First-principles data

According to r2SCAN with the coupling to phonons, TiHS in P-6m2, no. 187 has an electronic heat capacity coefficient γ_el (r2SCAN functional) of 8.16 mJ/(mol K²).
According to r2SCAN with the coupling to phonons, Zr4ZnGa3 in Imm2, no. 44 has an electronic heat capacity coefficient γ_el (r2SCAN functional) of 20.02 mJ/(mol K²).
According to r2SCAN with the coupling to phonons, TiTaRu2 in Fm-3m, no. 225 has an electronic heat capacity coefficient γ_el (r2SCAN functional) of 11.59 mJ/(mol K²).
At the r2SCAN with the coupling to phonons level, Ti4SiN3 in P-3m1, no. 164 shows an electronic heat capacity coefficient γ_el (r2SCAN functional) of 11.06 mJ/(mol K²).
According to r2SCAN with the coupling to phonons, NdZn2Ga2 in I4/mmm, no. 139 has an electronic heat capacity coefficient γ_el (r2SCAN functional) of 3.85 mJ/(mol K²).
At the r2SCAN with the coupling to phonons level, Sr3AuSn3 in C2/m, no. 12 shows an electronic heat capacity coefficient γ_el (r2SCAN functional) of 5.84 mJ/(mol K²).